EAM (force field) gives Pd₃PtNi₆ (space group Pm) a unit cell volume (Z = 1) of 125.7 Å³.
r2SCAN gives Fe₁₄CoSi (space group Cmmm) a unit cell volume (32 atoms) of 370.9 Å³ and a volume per atom of 11.59 Å³.
PET-MAD-S 1.6 (machine-learned potential) predicts that BaW₆O₁₈ (space group P6mm) has a unit cell volume of 358.8 Å³ and a number of atoms in the cell of 25.
r2SCAN predicts that FeNi₉Al₂ (space group P4/mmm) has a unit cell volume (12 atoms) of 131.2 Å³.
PET-OMat-S (machine-learned potential) gives Nb₅Ag (space group P4/mmm) a unit cell volume of 110.1 Å³ and a number of formula units Z of 1.
r2SCAN gives CdGa₄P₄S (space group R3m) a unit cell volume (hexagonal axes, Z = 3) of 633.3 Å³.
r2SCAN predicts that MnCo₂B₂ (space group P3̄m1) has a unit cell volume (Z = 1) of 48.20 Å³.
r2SCAN predicts that GdYH4 (space group P4/mmm) has a unit cell volume of 72.06 Å³ and a number of formula units Z of 1.
HSE06 predicts that HfPdSi (space group P6̄m2) has a unit cell volume of 48.65 Å³, a number of formula units Z of 1 and a volume per atom of 16.22 Å³.
PET-OMat-S (machine-learned potential) predicts that Nb₆CuAg₃ (space group Amm2) has a unit cell volume (20 atoms) of 351.8 Å³.
B1WC predicts that Al₂Se₂Te (space group I4₁md) has a unit cell volume (Z = 4) of 555.0 Å³ and a volume per atom of 27.75 Å³.
PET-OMat-S (machine-learned potential) gives PdPtSi2 (space group P21/m) a unit cell volume of 121.7 Å³ and a number of formula units Z of 2.
r2SCAN+rVV10 gives MgCdZn₂Te₄ (space group I4̄2m) a unit cell volume of 498.7 Å³, a number of formula units Z of 2 and a volume per atom of 31.17 Å³.
LDA predicts that ZrTiN₂H₂ (space group P4mm) has a unit cell volume of 60.23 Å³ and a number of formula units Z of 1.
PBE gives Sr₂ZnB₂O₆ (space group C2/m) a unit cell volume of 262.1 Å³, a number of atoms in the cell of 22 and a volume per atom of 11.91 Å³.
r2SCAN gives SrCdAsBr (space group Pmm2) a unit cell volume of 126.9 Å³, a number of atoms in the cell of 4 and a volume per atom of 31.72 Å³.
SevenNet-l3i5 (machine-learned potential) predicts that PtIrSi (space group F4̄3m) has a unit cell volume of 185.2 Å³ and a number of formula units Z of 4.
r2SCAN gives MgHf (space group R-3m) a unit cell volume (hexagonal axes, 6 atoms) of 130.9 Å³.
r2SCAN+rVV10 predicts that CsAlSe₂ (space group C2/c) has a unit cell volume (Z = 4) of 532.3 Å³.
r2SCAN predicts that NbNi4P2 (space group P42/mnm) has a unit cell volume of 162.0 Å³, a number of atoms in the cell of 14 and a volume per atom of 11.57 Å³.
r2SCAN predicts that LaMgCu₂ (space group R3̄m) has a unit cell volume (hexagonal axes) of 752.0 Å³, a number of atoms in the cell of 36 and a volume per atom of 20.89 Å³.
r2SCAN gives ZrMnFe (space group Imma) a unit cell volume of 184.0 Å³ and a number of atoms in the cell of 12.
HISS predicts that TiAgZnIn (space group P4mm) has a unit cell volume (4 atoms) of 69.68 Å³.
r2SCAN+rVV10 gives AlSnTaO6 (space group Pbcn) a unit cell volume (Z = 4) of 382.0 Å³ and a volume per atom of 10.61 Å³.